Calculated properties

Q: What does PBEsol give for Ba2MgH6 in Fm-3m?
A: The cell volume V (Z = 4) is 502.6 Å³.

Q: What does HSE12s give for Ga7P2As4Sb in R3m, rhombohedral?
A: The cell volume V (hexagonal axes, 42 atoms) is 963.2 Å³.

Task: estimate the PBEsol result for Cs4Mg2Cd2AsP3 in Fmm2, orthorhombic.
Answer: cell volume V 1384 Å³, number of formula units Z 4 and volume per atom 28.83 Å³

Q: What does PBE+D3(BJ) give for Sn3GeSe8 in P2/m, monoclinic?
A: The cell volume V is 296.5 Å³, the number of formula units Z is 1 and the volume per atom is 24.71 Å³.